Crystal & Method & W_sep [J/m2] & Shortest distance across the interface [Å] & Interface dipole barrier [eV] \\
\hline
Pnnm FeAs2(101) on I4/mmm Ba2SnO4(001) & r²SCAN+rVV10 & 0.705 & 2.07 & 3.18 \\
AlGaN₂(010) (Pmc2₁) [wurtzite (10-10)] on Cu₂HgSiS₄(110) (Pmn2₁) & r²SCAN+rVV10 & 0.835 & 1.97 & -0.451 \\